r2SCAN+U predicts that K2FeP2O7 [P-421m] has a heat capacity at constant volume (50 K) of 53 J/(mol K), a heat capacity at constant volume (100 K) of 110 J/(mol K), a heat capacity at constant volume (200 K) of 173 J/(mol K), a heat capacity at constant volume (298 K) of 210 J/(mol K), a heat capacity at constant volume (600 K) of 264 J/(mol K) and a heat capacity at constant volume (1000 K) of 284 J/(mol K).
r²SCAN predicts that Ti4Ru5Zn intermetallic [P4/mmm] has an E above hull of 2 meV per atom, an atomisation energy per atom of 5.86 eV per atom, a DOS at the Fermi level of 0.42 per eV per atom, an unrenormalised electronic heat capacity coefficient of 10.0 mJ/(mol K²) and a crystallographic density Dx of 8.91 g/cm3.
PET-OMAD-S (machine-learned potential) predicts that magnesium silver platinum antimonide (Mg2AgPtSb2) [P-4m2] has a coefficient of linear expansion at room temperature averaged over the three principal axes of 12.00 10⁻⁶/K, a Grüneisen parameter at room temperature of 1.409, a Cp at room temperature of 145.20 J/(mol K) and an entropy at 298.15 K of 225.90 J/(mol K).
PBEsol+DMFT predicts that dicobalt boride (Co2B) [I4/mcm] (under biaxial strain of +2.4% in the (001) plane) has an electronic specific heat coefficient of 27.999 mJ/(mol K²). In experiments on unstrained Co2B (I4/mcm), the Sommerfeld coefficient is 13.401 mJ/(mol K²).